Task: estimate the r2SCAN+U result for CrSnF4 (C2/c) (at 300 K).
Answer: median speed (heat carriers along the best direction) 1.8 km/s and median lifetime (heat carriers along the best direction) 3.2 ps

Task: estimate the DFT-r2SCAN result for La2Mg2In3 (Cmcm).
Answer: colour CIELAB (L*) 81, colour CIELAB (a*) -2, colour CIELAB (b*) 5 and colour CIELAB (C*) 5

Q: What does r2SCAN+rVV10 give for SrGdAuSe3 (Cmcm)?
A: The net moment is 0.00 μB/atom.

Task: estimate the DFT-r2SCAN result for NbMoN₂ (Pnnm).
Answer: volume 10.4 Å³/atom

Q: What does DFT-HSE06 give for Va_Te⁰ (4-fold site) in RuFeTe₄ (P2/m) (24-atom supercell, elemental reference states) (remark: doubtful: it includes the strain energy of another functional's geometry)?
A: The defect formation energy is 3.53 eV.

Task: estimate the DFT-PBEsol result for SrZn2Ga2 (P4/nmm).
Answer: calculated band gap 0.00 eV

Q: What does DFT-r2SCAN give for Sc₂Ru₅Si₃ (Cmc2₁)?
A: The volume is 14.6 Å³/atom.

Q: What does r2SCAN+rVV10 give for Rb₂KAu₃As₂ (R3̄m)?
A: The electron density of states mass is 0.49 m_e, the effective density of conduction states at 300 K is 8.6e+18 per cm³, the distance to the next conduction band is 0.67 eV, the hole mass is 0.80 m_e, the hole density of states mass is 3.1 m_e and the effective density of valence states at 300 K is 1.4e+20 per cm³.

Q: What does r2SCAN+rVV10 give for Al6Sb4Te3 (Imm2)?
A: The density is 4.10 g/cm³, the energy above competing phases is 35 meV/atom and the cohesive energy is 3.48 eV/atom.

Task: estimate the r2SCAN+D3(BJ) result for Au₂Al (Cmc2₁).
Answer: density of states within about 0.2 eV of the Fermi level 0.261 states/eV per atom

Q: What does r2SCAN + SOC give for conduction electrons in GeSiO₄ (P3₁21)?
A: The Seebeck coefficient at 300 K (doping 1e+18 per cm³) is -400 μV/K, the Seebeck coefficient at 300 K (doping 1e+19 per cm³) is -210 μV/K and the Seebeck coefficient at 300 K (doping 1e+20 per cm³) is -67 μV/K.

Q: What does r2SCAN+U give for LiCo₂O₄ (P2/m)?
A: The volume is 9.3 Å³/atom.

Task: estimate the DFT-PBEsol result for BaSiP₂O₈ (C2/m) (-3% [010] uniaxial strain).
Answer: lowest optical phonon at the zone centre (negative if imaginary) 52.43 cm⁻¹, mean electronic relative permittivity 2.892 and long-wavelength refractive index (mean over directions) 1.701

Task: estimate the DFT-r2SCAN result for La₂PdAl₆Si₄ (R3̄m).
Answer: mean Bader charge (La) 1.45 e, mean Bader charge (Pd) -3.72 e, mean Bader charge (Al) 1.75 e and mean Bader charge (Si) -2.42 e

Q: What does r2SCAN+rVV10 give for amorphous hafnium yttrium titanium oxide (Y/(Hf+Y+Ti) = 0.15, Ti/(Hf+Y+Ti) = 0.11) (remark: a learned potential made the glass)?
A: The harmonic heat capacity (500 K) is 0.359 J/(g K) and the harmonic heat capacity (600 K) is 0.371 J/(g K).

Task: estimate the r2SCAN+rVV10 result for Ti3AlB4 (P-6m2).
Answer: shear modulus 180 GPa and Young's modulus 412 GPa

Q: What does DFT-r2SCAN give for AgAuAl (I4mm)?
A: The energy of formation is -0.20 eV/atom.

Q: What does r2SCAN + SOC give for holes in Mg2HfO4 (Fd-3m)?
A: The highest power factor over relaxation time (300 K) is 34 ×10¹⁰ W/(m K² s), the highest power factor over relaxation time (600 K) is 40 ×10¹⁰ W/(m K² s) and the highest power factor over relaxation time (900 K) is 38 ×10¹⁰ W/(m K² s).

Q: What does r2SCAN+rVV10 give for Ba₄H₄ICl₃ (P4mm)?
A: The electrons per atom (filled shells, Cl 3p) is 5.8 and the band centre from the valence band top (filled shells, Cl 3p) is -2.54 eV.

Task: estimate the DFT-r2SCAN result for ScTi₂Pd₂In₃ (Amm2).
Answer: volume 18.8 Å³/atom

Q: What does DFT-PBEsol give for Ba3ZrFe2O9 (P-3m1)?
A: The energy of formation is -2.46 eV/atom.

Task: estimate the DFT-r2SCAN result for TiNi₆Al (P4/mmm).
Answer: resistivity times mean free path along worst axis 21.3 ×10⁻¹⁶ Ω m² and spin polarisation of current -4 %

Q: What does HSE06 + SOC give for electrons in PbTi2O6 (C2/m)?
A: The Seebeck coefficient at 600 K (doping 1e+18 per cm³) is -562 μV/K, the Seebeck coefficient at 600 K (doping 1e+19 per cm³) is -366 μV/K, the Seebeck coefficient at 600 K (doping 1e+20 per cm³) is -188 μV/K and the Seebeck coefficient at 600 K (doping 1e+21 per cm³) is -70 μV/K.

Task: estimate the DFT-r2SCAN result for V₃Rh₂ (I4/mmm).
Answer: elastic constant (C11) 283 GPa, elastic constant (C12) 182 GPa, elastic constant (C13) 168 GPa, elastic constant (C33) 295 GPa, elastic constant (C44) 69.8 GPa and elastic constant (C66) 85.4 GPa

Q: What does DFT-HSE06 give for V₂MoSe₆ (P1̄) (remark: doubtful: it includes the strain energy of another functional's geometry)?
A: The energy of formation is -0.68 eV/atom.

Q: What does DFT-r2SCAN give for HfCo₂Sn₂ (Pmmn)?
A: The energy of formation is -0.22 eV/atom.

Q: What does DFT-HSE06 give for CaPdCuGa (R3m)?
A: The density of states within about 0.2 eV of the Fermi level is 0.389 states/eV per atom and the mean Fermi velocity is 8.603 10⁵ m/s.

Task: estimate the DFT-r2SCAN result for CrFe4Al3 (P4/mmm).
Answer: states at the Fermi level 0.61 per eV per atom

Q: What does DFT-r2SCAN give for amorphous Fe61B24Si15 (remark: a learned potential made the glass)?
A: The density is 6.66 g/cm³.

Q: What does DFT-r2SCAN give for Rh₄Si₃Sb (Pm)?
A: The states at Fermi level with spin-orbit coupling is 0.20 per eV per atom.

Q: What does DFT-HSE06 give for Nd₃CuGeS₇ (P6₃) (remark: 4f levels left out)?
A: The calculated band gap is 2.59 eV.

Q: What does DFT-r2SCAN give for CaYRh₄Ge₄ (P4/mmm)?
A: The bulk modulus is 128 GPa.